Computed values

1. tricalcium divanadate [R-3m]: r2SCAN meta-GGA (remark: has imaginary modes) electronic permittivity 3.75, refractive index 1.94, birefringence 0.010, reflectance below the gap 0.102, electronic polarisability 18.9 Å³ per formula unit, highest polar longitudinal frequency 1012 cm-1; vs experiment: Ca3V2O8 (R3c): refractive index = 1.89 (single crystal)
2. Mo2GeSi3 [P4/nmm]: DFT (PBEsol) bulk modulus 210 GPa
3. SnPtSe4 [P-3m1], neutral Pt-on-Se antisite defect (next to 3 Sn), 24 atoms/cell: r2SCAN+rVV10 density of states within about 0.4 eV of the Fermi level 0.127 states/eV per atom
4. Ba4MgSi2N6 [Fddd], C at the N position, Wyckoff position 16f (0.12, 0.51, 0.12): r2SCAN with HSE06 band edges zero phonon line (electron capture at charge 0) 1.35 eV, relaxation energy (electron capture at charge 0) 0.52 eV, mean phonon energy (electron capture at charge 0) 60 meV, lower bound on the Huang Rhys factor (electron capture at charge 0) 8.7, classical barrier to nonradiative capture (electron capture at charge 0) 0.33 eV, emission peak if radiative (electron capture at charge 0) 0.83 eV